Simulation summary

1. Pb7S2Se2Te3 (C2/m): optPBE-vdW unit cell volume 891.4 Å³, number of atoms in the cell 28
2. Nb6IrAu (Pm-3, #200): SOGGA unit cell volume (Z = 1) 134.6 Å³
3. Zr4Mn (I4/m, #87): BEEF-vdW unit-cell volume 204.8 Å³, number of formula units Z 2
4. Mo2Se5 (P1, #1): r2SCAN+rVV10 unit cell volume 1394 Å³, number of atoms in the cell 63
5. Hf4Ga2S (P-1, #2): DFT (PBEsol) conventional cell volume (Z = 1) 128.5 Å³, volume per atom 18.36 Å³
6. RuNbCN (Amm2): PET-OMat-S (machine-learned potential) cell volume V 171.0 Å³, number of formula units Z 4
7. Li4NiPdAs4 (C2/m, #12): DFT (LDA) unit cell volume (Z = 2) 331.2 Å³
8. Ba2N2H (C2/c): DFT (r2SCAN) cell volume V (20 atoms) 416.2 Å³, volume per atom 20.81 Å³
9. CaGa2As2 (R-3m, #166): DFT (PBE) unit cell volume (hexagonal axes) 355.5 Å³, number of formula units Z 3
10. V2Pd5Rh (I4/mmm, #139): DFT (PBEsol) volume of the conventional unit cell (16 atoms) 223.3 Å³, volume per atom 13.96 Å³
11. SiGe (P4322, #95): rMS-RPBEl conventional cell volume 172.8 Å³, number of formula units Z 4, volume per atom 21.60 Å³
12. Zn2SSe (Pmc21, #26): Stillinger-Weber (force field) unit cell volume 171.8 Å³, number of atoms in the cell 8